DFT results

ordered Sr₀.₅Ca₀.₅SiP₂ in I4̄, no. 82 | r2SCAN meta-GGA | max. EO coefficient rij 4.51 pm/V | largest EO figure of merit n³r 120 pm/V | highest n³r normalized by the relative permittivity in the field direction 4.73 pm/V
Ba3La4O9 in R3 | r2SCAN meta-GGA | max. EO coefficient rij 3.98 pm/V | largest EO figure of merit n³r 31.6 pm/V | highest n³r normalized by the relative permittivity in the field direction 1.20 pm/V
AgAlS2 in Pna21 | r2SCAN meta-GGA | max. EO coefficient rij 1.63 pm/V | largest EO figure of merit n³r 20.0 pm/V | highest n³r normalized by the relative permittivity in the field direction 2.60 pm/V
NaOCN in R3m, no. 160 | r2SCAN meta-GGA | max. EO coefficient rij 0.71 pm/V | largest EO figure of merit n³r 3.03 pm/V | highest n³r normalized by the relative permittivity in the field direction 0.58 pm/V
RbB₅O₆(OH)₄·2H₂O in Aea2, no. 41 | r2SCAN and r2SCAN+rVV10 | max. EO coefficient rij 1.04 pm/V | largest EO figure of merit n³r 3.13 pm/V | highest n³r normalized by the relative permittivity in the field direction 0.69 pm/V
LiNdTi₂O₆ in Pmc2₁, no. 26 | r2SCAN meta-GGA | max. EO coefficient rij 20.2 pm/V | largest EO figure of merit n³r 226 pm/V | highest n³r normalized by the relative permittivity in the field direction 8.94 pm/V
ordered ZnGeAs₀.₅P₁.₅ in C2, no. 5 | r2SCAN meta-GGA | max. EO coefficient rij 3.31 pm/V | largest EO figure of merit n³r 124 pm/V | highest n³r normalized by the relative permittivity in the field direction 9.68 pm/V
AgZn₂GaO₄ in I4̄2m, no. 121 | r2SCAN meta-GGA | max. EO coefficient rij 12.3 pm/V | largest EO figure of merit n³r 135 pm/V | highest n³r normalized by the relative permittivity in the field direction 13.6 pm/V
La3ZnAlS7 in P63 | r2SCAN meta-GGA | max. EO coefficient rij 0.80 pm/V | largest EO figure of merit n³r 11.2 pm/V | highest n³r normalized by the relative permittivity in the field direction 0.69 pm/V
La₅Y₃O₁₂ in I2₁2₁2₁, no. 24 | r2SCAN meta-GGA | max. EO coefficient rij 0.45 pm/V | largest EO figure of merit n³r 3.47 pm/V | highest n³r normalized by the relative permittivity in the field direction 0.22 pm/V
K₂HAsO₄·6H₂O in Cc, no. 9 | r2SCAN meta-GGA | max. EO coefficient rij 2.13 pm/V | largest EO figure of merit n³r 6.74 pm/V | highest n³r normalized by the relative permittivity in the field direction 1.27 pm/V